Computed values

TlBiS2 (R-3m) by r²SCAN+rVV10 → crystal cohesive energy 3.26 eV per atom